Crystal  Symmetry  Functional  Result
La3Mg3Pd2Pt  #189  r2SCAN  resistivity times mean free path along worst axis 23.9 ×10⁻¹⁶ Ω m²
Zr5GaBi3  #193  r2SCAN  resistivity times mean free path along worst axis 41.0 ×10⁻¹⁶ Ω m²
ScRh5Ga4  #123  r2SCAN  resistivity times mean free path along worst axis 30.1 ×10⁻¹⁶ Ω m²
LaZn4Si3  P4/mmm  r2SCAN  resistivity times mean free path along worst axis 47.7 ×10⁻¹⁶ Ω m²
Cr5RhIr6  #71  r2SCAN  resistivity times mean free path along worst axis 15.8 ×10⁻¹⁶ Ω m²
Sc4TiZn5  #123  r2SCAN  resistivity times mean free path along worst axis 16.7 ×10⁻¹⁶ Ω m²
ZrCu4ZnAl2  #166  r2SCAN  resistivity times mean free path along worst axis 14.6 ×10⁻¹⁶ Ω m²
Ta4Fe3  #191  r2SCAN  resistivity times mean free path along worst axis 15.3 ×10⁻¹⁶ Ω m²; spin polarisation of current 24 %
Pt3Bi2  #72  r2SCAN  resistivity times mean free path along worst axis 30.3 ×10⁻¹⁶ Ω m²
ScMg4Zn7  #156  r2SCAN  resistivity times mean free path along worst axis 19.5 ×10⁻¹⁶ Ω m²
WN  #8  r2SCAN  resistivity times mean free path along worst axis 74.9 ×10⁻¹⁶ Ω m²
HfNbCu  #129  r2SCAN  resistivity times mean free path along worst axis 19.7 ×10⁻¹⁶ Ω m²
In5SnBi  P4/mmm  r2SCAN  resistivity times mean free path along worst axis 11.8 ×10⁻¹⁶ Ω m²
Sc4Pt7Si2  #55  r2SCAN  resistivity times mean free path along worst axis 89.9 ×10⁻¹⁶ Ω m²
Ag5F8  #12  r2SCAN  resistivity times mean free path along worst axis 511 ×10⁻¹⁶ Ω m²; spin polarisation of current -100 %
Y4Bi2Sb  #122  r²SCAN+rVV10  resistivity times mean free path along worst axis 84.8 ×10⁻¹⁶ Ω m²; spin polarisation of current 44 %